DFT results

compound; space group; theory; remark; result
Cr3TiTe6; P-31m, trigonal; SCAN; the magnetic order is undecided; net moment per formula unit 9.99 μB
Eu2Ag5Al5; Pmmm, orthorhombic; PBE+U; -; magnetic moment per formula unit 0.00 μB